Calculated properties

the study of a defect in HSE06 (with r²SCAN's lattice and size correction) run on Be2GeSiN4 (space group I-4, #82), Be_Ge center finished: HSE06 donor ionization energy = 4.00 eV, acceptor transition level of the defect above the valence band maximum (HSE06) = 1.01 eV, HSE06 energy separation between the deepest defect level and the nearest band edge = 1.65 eV
r²SCAN run on Hf3Ge (space group P42/n, #86), at T = 300 K (remark: metallic, and in good metals electrons carry most of the heat; the lattice part leaves out scattering by electrons, so may be too high) finished: phonon thermal conductivity (κ_ph) = 2.4 W/m·K, isotopically pure lattice thermal conductivity = 2.4 W/m·K, κ_lat (grain size 100 nm) = 1.7 W/m·K, lattice contribution to the thermal diffusivity = 1.2 mm²/s, volumetric heat capacity at constant volume = 1.97 MJ/(m³ K), heat-capacity-weighted anharmonic linewidth-to-frequency ratio in percent = 0.98
r²SCAN run on Sr2Cu2ZnO2Se2 (space group I4/mmm, #139) finished: enthalpy of formation = -1.6 eV per atom
r²SCAN+rVV10 run on amorphous Si70N22H8 at 2.144 g/cm³ (remark: a learned potential made the glass) finished: harmonic vibrational heat capacity per unit mass at 500 K = 0.923 J/g·K, harmonic vibrational heat capacity per unit mass at 600 K = 0.963 J/g·K